DFT results

LaY3C8 (space group Immm); TPSS (remark: doubtful: it includes the strain energy of another functional's geometry); energy of mixing from YC2 and LaC2 in the I4/mmm structure: 28.61 meV/atom